ordered Sc2Te2.5S0.5 (C2/m, #12)
functional: r²SCAN+rVV10
CIELAB lightness L*: 69
color coordinate a*: -2
CIE b*: 12
C* value in CIELAB color space: 12